At the r²SCAN level, Se (Pm$\bar{3}$m, No. 221) shows a unit cell volume (1 atom) of 22.29 Å³.
According to HSEsol, the lithium lead fluoride Li$_2$PbF$_6$ (P$\bar{3}$1m, No. 162) has a cell volume V (9 atoms) of 99.45 Å³.